DFT results

r2SCAN gives Cu<sub>2</sub>GeS<sub>3</sub> [Cmc2<sub>1</sub>, orthorhombic] a static dielectric constant ε<sub>0</sub> of 12.4.

r2SCAN predicts that CaF2 [Fm-3m] has a static dielectric constant ε<sub>0</sub> of 7.2. Measurements on CaF2 (Fm-3m) find a static permittivity of 6.81 (cubic, single crystal, 300 K).

PBEsol predicts that SrCu<sub>2</sub>SiS<sub>3</sub>Se [P1, triclinic] has a static dielectric constant ε<sub>0</sub> of 12.6.

r2SCAN predicts that Be<sub>3</sub>Zn<sub>3</sub>TeSe<sub>5</sub> [Cm, monoclinic] has a static dielectric constant ε<sub>0</sub> of 9.0.

r2SCAN predicts that Hf<sub>2</sub>Pd<sub>2</sub>AlSb [I-42d, tetragonal] has a static dielectric constant ε<sub>0</sub> of 22.2.

r²SCAN+U and HSE06 predicts that 12R-Rb<sub>2</sub>LiFeF<sub>6</sub> has a static dielectric constant ε<sub>0</sub> of 7.9.

PBEsol gives CsKGeCl<sub>6</sub> [F-43m, cubic] a static dielectric constant ε<sub>0</sub> of 9.3.

r²SCAN+D3(BJ) gives BaSrZn<sub>2</sub>O<sub>2</sub>S<sub>2</sub> [P3m1, trigonal] a static dielectric constant ε<sub>0</sub> of 10.6.

PBEsol gives RbLiSe [P4/nmm, tetragonal] (under uniaxial strain of +2.4% in the [100] direction, other dimensions fixed) a static dielectric constant ε<sub>0</sub> of 8.9.

r²SCAN and r²SCAN+rVV10 predicts that Sr6P3N [R-3] has a static dielectric constant ε<sub>0</sub> of 12.1.

r2SCAN gives LaAu<sub>3</sub>Sc<sub>4</sub>O<sub>12</sub> [Im-3, cubic] a static dielectric constant ε<sub>0</sub> of 18.7.

PBEsol gives MgZnO<sub>2</sub> [Cm, monoclinic] a static dielectric constant ε<sub>0</sub> of 7.6.

PBEsol gives Na<sub>2</sub>CdSnS<sub>4</sub> [I-4, tetragonal] (+3.38% shear deformation between [110] and [001]) a static dielectric constant ε<sub>0</sub> of 7.9.

r2SCAN gives MgGeTeO6 [P-31c] a static dielectric constant ε<sub>0</sub> of 9.7.

r²SCAN and r²SCAN+rVV10 gives NH<sub>4</sub>LiPO<sub>3</sub>F [P2<sub>1</sub>/c, monoclinic] a static dielectric constant ε<sub>0</sub> of 5.5.

r²SCAN and r²SCAN+rVV10 predicts that MgGa2Se4 [R-3m] has a static dielectric constant ε<sub>0</sub> of 9.6.

r2SCAN predicts that In<sub>2</sub>GaAlP<sub>4</sub> [Cm, monoclinic] (-3.6% (100) biaxial strain) has a static dielectric constant ε<sub>0</sub> of 11.2.

PBEsol predicts that KTlSeS [Ima2, orthorhombic] (uniaxial [010] strain of +0.75%) (remark: doubtful) has a static dielectric constant ε<sub>0</sub> of 12.6.

PBEsol predicts that Ba<sub>2</sub>La<sub>4</sub>S<sub>7</sub>O [R3m, rhombohedral] has a static dielectric constant ε<sub>0</sub> of 15.7.

r2SCAN gives Zn<sub>2</sub>SeS [P3m1, trigonal] a static dielectric constant ε<sub>0</sub> of 8.9.

PBEsol predicts that BaCa<sub>8</sub>As<sub>5</sub>P [P1, triclinic] has a static dielectric constant ε<sub>0</sub> of 16.5.

r2SCAN predicts that ScAuGe [F-43m] has a static dielectric constant ε<sub>0</sub> of 20.7.

r2SCAN gives KY(TeO<sub>3</sub>)<sub>2</sub> [Pnma, orthorhombic] a static dielectric constant ε<sub>0</sub> of 9.4.

r2SCAN gives Cu<sub>2</sub>MgSiSe<sub>2</sub>S<sub>2</sub> [Fmm2, orthorhombic] a static dielectric constant ε<sub>0</sub> of 8.8.